DFT results

r²SCAN predicts that intermetallic La2NiPd3Sn4 (space group P-4m2) has a V/N of 22.3 A^3/atom.
r²SCAN predicts that HfZrSb (space group P4/nmm) has an optical dielectric constant (real part, 633 nm) of 3.3 and an Im(ε) at 633 nm of 21.
r²SCAN predicts that intermetallic TiOsFeAl (space group F-43m) (+3.6% biaxial strain in the (001) plane) (remark: doubtful) has a V/N of 13.9 A^3/atom.
HSE06 gives the actinium copper gallium oxide Ac3CuGa2O9 (space group P-3m1) a calculated direct band gap of 2.33 eV and a calculated fundamental gap including spin–orbit effects of 1.96 eV.
r²SCAN predicts that intermetallic Ti2Ag (space group I4/mmm) (+1% uniaxial strain along [100]) has a calculated bandgap energy of 0.00 eV.
r2SCAN+U predicts that the cesium cerium fluoride Cs3CeF6 (space group Fm-3m) has a per-atom electron population of the occupied Cs(5p) states of 6.0, a VBM-referenced center of mass of the occupied Cs 5p partial DOS of -9.97 eV, a per-atom electron population of the occupied Ce(5d) states of 1.0, a VBM-referenced center of mass of the occupied Ce 5d partial DOS of -6.04 eV, a per-atom electron population of the occupied Ce(4f) states of 1.2 and a VBM-referenced center of mass of the occupied Ce 4f partial DOS of -0.53 eV.
r²SCAN predicts that the titanium copper carbide Ti6CuC4 (space group Cmcm) has a V/N of 11.7 A^3/atom.
r2SCAN+rVV10 predicts that the cesium plutonium selenide Cs2Pu3Se6 (space group C2/m) has a zz component of the Cs electric-field-gradient tensor in its principal axis system of -10.7 ×10²¹ V/m², a cesium electric field gradient (EFG) asymmetry parameter of 0.02, a Cs quadrupolar coupling constant C_Q (absolute value) of 0.886 MHz and a highest NQR transition frequency for Cs of 0.190 MHz.
r²SCAN predicts that δ-NiIn (space group Pm-3m) (remark: metallic, and in good metals electrons carry most of the heat) has a κ_el at 300 K from the Wiedemann–Franz relation of 84 W m⁻¹ K⁻¹, a Pugh's ductility index (B/G) of 3.00, a compressional wave velocity of 4.56 km s⁻¹, a sound velocity v_T (shear mode) of 2.19 km s⁻¹, an average sound velocity of 2.46 km s⁻¹, a Debye temperature T_D of 297 K and a lower limit of lattice thermal conductivity of 0.81 W m⁻¹ K⁻¹.
r²SCAN gives K5NaO3 (space group C2/m) a calculated direct band gap of 1.10 eV.
LDA predicts that Cd1 Cl2 O2 Pb1 Sn1 (space group Cm) has a calculated bandgap energy of 1.83 eV.
HSE06 + spin-orbit coupling predicts that the calcium copper phosphide CaCuP (space group P6_3/mmc) has an intrinsic thermopower at 300 K with a scattering rate proportional to the density of states of 669 uV/K, an intrinsic thermopower at 600 K with a scattering rate proportional to the density of states of 357 uV/K and an intrinsic thermopower at 900 K with a scattering rate proportional to the density of states of 254 uV/K.
r2SCAN+rVV10 predicts that C16H13BrO4 (space group P-1) has a VB1–VB2 splitting of 0.23 eV.
a dielectric-dependent hybrid + spin-orbit coupling gives the LaScO3/PbSn0.75Zr0.25O3 interface grown on LaScO3(001) a valence band offset (first layer relative to the second layer) of -0.458 eV, a calculated band gap E_g of the first layer of 6.168 eV and a calculated band gap E_g of the second layer of 3.424 eV.
r2SCAN+rVV10 predicts that Mn2GeSe4 (space group I-4) has a formation enthalpy of -0.64 eV per atom.
r2SCAN+rVV10 predicts that the thulium antimonide Tm5Sb3 (space group P6_3/mcm) has a Drude plasma energy ħΩ_p of 2.80 eV, a Fermi-surface rms average of v_F of 3.36 ×10⁵ m/s, a ρ_0 × λ of 23.4 ×10⁻¹⁶ Ω m², a minimum plasma frequency of 2.32 eV, a largest principal value of ω_p of 3.56 eV and a ρλ along the most favorable axis of 15.7 ×10⁻¹⁶ Ω m².